First-principles data

| crystal | space group | method | calculated E$_{g}$,dir^TASK − E$_{g}$,fund^TASK [eV] |
|---|---|---|---|
| BeAl$_{2}$SiO$_{6}$ | Cmcm | TASK | 0.11 |
| Hg4Zn3Se2S5 | C2 | TASK | 0.00 |